Task: estimate the DFT (r2SCAN) result for CaAg₂P₂ [I4/mmm].
Answer: E_above_hull 123 meV per atom, cohesive energy Ec 3.37 eV per atom, electronic DOS g(EF) 0.38 per eV per atom, band-structure Sommerfeld coefficient γ_band 4.50 mJ/(mol K²) and theoretical density 5.53 g/cm3

Task: estimate the r2SCAN+rVV10 result for GdThAs₂ [R-3m].
Answer: E_above_hull 2 meV per atom, cohesive energy Ec 5.89 eV per atom, electronic DOS g(EF) 0.38 per eV per atom, band-structure Sommerfeld coefficient γ_band 3.60 mJ/(mol K²), theoretical density 8.60 g/cm3 and formation energy E_f calculated with spin–orbit coupling (SOC) -1.696 eV per atom

Q: What does DFT (r2SCAN) give for Zr4CuGa [I422]?
A: The E_above_hull is 18 meV per atom, the cohesive energy Ec is 5.23 eV per atom, the electronic DOS g(EF) is 0.86 per eV per atom, the band-structure Sommerfeld coefficient γ_band is 12.24 mJ/(mol K²) and the theoretical density is 7.03 g/cm3.

Task: estimate the DFT (r2SCAN) result for Pd₆PtAl [P4/mmm].
Answer: E_above_hull 33 meV per atom, cohesive energy Ec 4.56 eV per atom, electronic DOS g(EF) 1.16 per eV per atom, band-structure Sommerfeld coefficient γ_band 21.92 mJ/(mol K²), theoretical density 12.11 g/cm3 and formation energy E_f calculated with spin–orbit coupling (SOC) -0.326 eV per atom

Q: What does DFT (r2SCAN) give for ZrNbSi₂ [Pmc2₁]?
A: The E_above_hull is 97 meV per atom, the cohesive energy Ec is 6.13 eV per atom, the electronic DOS g(EF) is 0.45 per eV per atom, the band-structure Sommerfeld coefficient γ_band is 4.24 mJ/(mol K²) and the theoretical density is 6.07 g/cm3.

Q: What does DFT (r2SCAN) give for Mg₄RhSn₂ [Cmmm]?
A: The E_above_hull is 112 meV per atom, the cohesive energy Ec is 2.96 eV per atom, the electronic DOS g(EF) is 0.28 per eV per atom, the band-structure Sommerfeld coefficient γ_band is 4.55 mJ/(mol K²), the theoretical density is 4.94 g/cm3 and the formation energy E_f calculated with spin–orbit coupling (SOC) is -0.273 eV per atom.

Q: What does DFT (r2SCAN) give for ZrPS [P4/nmm]?
A: The E_above_hull is 67 meV per atom, the cohesive energy Ec is 5.42 eV per atom, the electronic DOS g(EF) is 0.32 per eV per atom, the band-structure Sommerfeld coefficient γ_band is 2.22 mJ/(mol K²) and the theoretical density is 5.01 g/cm3.

Q: What does DFT (r2SCAN) give for Pd₂AuGa₂ [P4/mbm]?
A: The E_above_hull is 48 meV per atom, the cohesive energy Ec is 3.94 eV per atom, the electronic DOS g(EF) is 0.30 per eV per atom, the band-structure Sommerfeld coefficient γ_band is 3.55 mJ/(mol K²), the theoretical density is 11.86 g/cm3 and the formation energy E_f calculated with spin–orbit coupling (SOC) is -0.476 eV per atom.

Q: What does DFT (r2SCAN) give for Ni₂Au₃Zn₄ [C2/m]?
A: The E_above_hull is 43 meV per atom, the cohesive energy Ec is 3.01 eV per atom, the electronic DOS g(EF) is 0.32 per eV per atom, the band-structure Sommerfeld coefficient γ_band is 6.75 mJ/(mol K²), the theoretical density is 12.65 g/cm3 and the formation energy E_f calculated with spin–orbit coupling (SOC) is -0.195 eV per atom.

Q: What does DFT (r2SCAN) give for NdCrAsO [P4/nmm]?
A: The E_above_hull is 16 meV per atom, the electronic DOS g(EF) is 0.45 per eV per atom, the band-structure Sommerfeld coefficient γ_band is 4.28 mJ/(mol K²), the theoretical density is 6.57 g/cm3 and the total magnetization excluding 4f moments is 0.00 μB per formula unit.

Q: What does DFT (r2SCAN) give for RaHg₅ [P6/mmm]?
A: The E_above_hull is 5 meV per atom, the cohesive energy Ec is 0.97 eV per atom, the electronic DOS g(EF) is 0.35 per eV per atom, the band-structure Sommerfeld coefficient γ_band is 4.92 mJ/(mol K²), the theoretical density is 11.4 g/cm3 and the formation energy E_f calculated with spin–orbit coupling (SOC) is -0.350 eV per atom.

Q: What does DFT (r2SCAN) give for Zr3Rh [P4/mmm]?
A: The E_above_hull is 21 meV per atom, the cohesive energy Ec is 6.05 eV per atom, the electronic DOS g(EF) is 0.96 per eV per atom, the band-structure Sommerfeld coefficient γ_band is 9.04 mJ/(mol K²) and the theoretical density is 7.72 g/cm3.
When Zr3Rh (amorphous) is measured, the density is 7.56 g/cm³ (melt-spun metallic glass, nominal composition). When Zr3Rh (phase not stated) is measured, the Sommerfeld coefficient is 5 ×10⁻⁴ k_B/K per atom (metastable crystalline form, low-temperature heat capacity).

Task: estimate the DFT (r2SCAN) result for Y2HfPt9 [P4/mmm].
Answer: E_above_hull 1 meV per atom, cohesive energy Ec 6.58 eV per atom, electronic DOS g(EF) 0.52 per eV per atom, band-structure Sommerfeld coefficient γ_band 14.6 mJ/(mol K²), theoretical density 17.39 g/cm3 and formation energy E_f calculated with spin–orbit coupling (SOC) -1.059 eV per atom

Task: estimate the DFT (r2SCAN) result for Hf₂Co₁₂P₇ [P-6].
Answer: E_above_hull 0.0 meV per atom, cohesive energy Ec 5.14 eV per atom, electronic DOS g(EF) 0.29 per eV per atom, band-structure Sommerfeld coefficient γ_band 14.3 mJ/(mol K²), theoretical density 8.94 g/cm3 and formation energy E_f calculated with spin–orbit coupling (SOC) -0.700 eV per atom

Q: What does DFT (r2SCAN) give for Zr9Pt11 [I4/m]?
A: The E_above_hull is 98 meV per atom, the cohesive energy Ec is 6.78 eV per atom, the electronic DOS g(EF) is 0.57 per eV per atom, the band-structure Sommerfeld coefficient γ_band is 26.8 mJ/(mol K²), the theoretical density is 13.29 g/cm3 and the formation energy E_f calculated with spin–orbit coupling (SOC) is -1.080 eV per atom.

Task: estimate the DFT (r2SCAN) result for La₂Cu₃Ga [Pmm2].
Answer: E_above_hull 24 meV per atom, cohesive energy Ec 4.06 eV per atom, electronic DOS g(EF) 0.58 per eV per atom, band-structure Sommerfeld coefficient γ_band 8.22 mJ/(mol K²) and theoretical density 6.97 g/cm3

Q: What does DFT (r2SCAN) give for Nb₂IrB₂ [Immm]?
A: The E_above_hull is 46 meV per atom, the cohesive energy Ec is 7.23 eV per atom, the electronic DOS g(EF) is 0.49 per eV per atom, the band-structure Sommerfeld coefficient γ_band is 5.85 mJ/(mol K²), the theoretical density is 11.02 g/cm3 and the formation energy E_f calculated with spin–orbit coupling (SOC) is -0.757 eV per atom.

Q: What does DFT (r2SCAN) give for Ni₂Pd [I4/mmm]?
A: The E_above_hull is 47 meV per atom, the cohesive energy Ec is 4.43 eV per atom, the electronic DOS g(EF) is 1.00 per eV per atom, the band-structure Sommerfeld coefficient γ_band is 7.05 mJ/(mol K²) and the theoretical density is 10.22 g/cm3.

Task: estimate the DFT (r2SCAN) result for RhInSn [F-43m].
Answer: E_above_hull 50 meV per atom, cohesive energy Ec 4.11 eV per atom, electronic DOS g(EF) 0.47 per eV per atom, band-structure Sommerfeld coefficient γ_band 3.36 mJ/(mol K²), theoretical density 8.87 g/cm3 and formation energy E_f calculated with spin–orbit coupling (SOC) -0.412 eV per atom

Q: What does DFT (r2SCAN) give for CaMg₁₄Hf [P-6m2]?
A: The E_above_hull is 88 meV per atom, the cohesive energy Ec is 1.96 eV per atom, the electronic DOS g(EF) is 0.51 per eV per atom, the band-structure Sommerfeld coefficient γ_band is 19.2 mJ/(mol K²), the theoretical density is 2.47 g/cm3 and the formation energy E_f calculated with spin–orbit coupling (SOC) is 0.062 eV per atom.

Q: What does DFT (r2SCAN) give for ordered Mg₀.₅Zn₀.₅Cu [Fm-3m]?
A: The E_above_hull is 69 meV per atom, the cohesive energy Ec is 2.84 eV per atom, the electronic DOS g(EF) is 0.26 per eV per atom, the band-structure Sommerfeld coefficient γ_band is 1.22 mJ/(mol K²) and the theoretical density is 6.65 g/cm3.

Task: estimate the DFT (r2SCAN) result for Sr2Pd4In3 [Cmce].
Answer: E_above_hull 31 meV per atom, cohesive energy Ec 3.71 eV per atom, electronic DOS g(EF) 0.43 per eV per atom, band-structure Sommerfeld coefficient γ_band 9.09 mJ/(mol K²) and theoretical density 7.97 g/cm3

Q: What does DFT (r2SCAN) give for ZrCu₂Zn₉ [I4₁/amd]?
A: The E_above_hull is 12 meV per atom, the cohesive energy Ec is 2.41 eV per atom, the electronic DOS g(EF) is 0.17 per eV per atom, the band-structure Sommerfeld coefficient γ_band is 4.7 mJ/(mol K²) and the theoretical density is 7.89 g/cm3.

Task: estimate the DFT (r2SCAN) result for CaPd₂F₁₁ [I4/mcm].
Answer: E_above_hull 31 meV per atom, cohesive energy Ec 3.33 eV per atom, electronic DOS g(EF) 0.68 per eV per atom, band-structure Sommerfeld coefficient γ_band 22.4 mJ/(mol K²) and theoretical density 3.91 g/cm3